## K2Sb4O11 in C2/m, #12
DFT (r2SCAN) results
vibrational entropy at 50 K: 42 J/(mol K)
vibrational entropy at 100 K: 114 J/(mol K)
vibrational entropy at 200 K: 250 J/(mol K)
vibrational entropy at 298 K: 366 J/(mol K)
vibrational entropy at 600 K: 615 J/(mol K)
vibrational entropy at 1000 K: 821 J/(mol K)

## Ag3SbSe2S2 in C2, #5
r²SCAN+rVV10 results
vibrational entropy at 50 K: 74.4 J/(mol K)
vibrational entropy at 100 K: 154.4 J/(mol K)
vibrational entropy at 200 K: 267.2 J/(mol K)
vibrational entropy at 298 K: 340.8 J/(mol K)
vibrational entropy at 600 K: 476.8 J/(mol K)
vibrational entropy at 1000 K: 577.6 J/(mol K)